Calculated properties

| compound | space group | functional | cohesive energy correction ΔE_coh from diffusion quantum Monte Carlo [eV per atom] |
|---|---|---|---|
| cesium strontium iodide (CsSrI₃) | Pnma | diffusion Monte Carlo on cohesion (with LDA's fixed nodes, against r²SCAN) | 0.15 |
| Be₄SiN₄ | Pmm2 | diffusion Monte Carlo on cohesion (with LDA's fixed nodes, against r²SCAN) | -0.16 |